First-principles data

| crystal | symmetry | method | lowest optical phonon at the zone centre (negative if imaginary) [cm⁻¹] |
|---|---|---|---|
| tetragonal CaIrRuGe₂ | #119 | PET-OMAD-S (machine-learned potential) | 118.9 |
| rhombohedral ZnLa₂SiO₆ | #148 | MACE-MPA-0 (machine-learned potential) | 53.53 |